{"formula": "AuNi6Y12", "sg": "Im-3", "xc": "r²SCAN", "electron population outside the atomic regions per formula unit": 1.36}
{"formula": "BiBa7Se5", "sg": "Cmcm", "xc": "r2SCAN+rVV10", "electron population outside the atomic regions per formula unit": 0.18}
{"formula": "NiLaCa2Ba", "sg": "P4/mmm", "xc": "r²SCAN", "electron population outside the atomic regions per formula unit": 0.22}
{"formula": "Mg7InGa5", "sg": "Imm2", "xc": "r²SCAN", "electron population outside the atomic regions per formula unit": 0.14}
{"formula": "Sc12Fe6Bi", "sg": "Im-3", "xc": "r²SCAN", "electron population outside the atomic regions per formula unit": 0.42}
{"formula": "Ga3Mg9Sr", "sg": "C2/m", "xc": "r²SCAN", "electron population outside the atomic regions per formula unit": 0.80}
{"formula": "Ba5Bi3", "sg": "P63/mcm", "xc": "r2SCAN+rVV10", "electron population outside the atomic regions per formula unit": 0.29}
{"formula": "Sc4C2Se", "sg": "Cmcm", "xc": "r²SCAN", "electron population outside the atomic regions per formula unit": 0.12}
{"formula": "CaSr3Sb2", "sg": "Immm", "xc": "r2SCAN+rVV10", "electron population outside the atomic regions per formula unit": 0.73}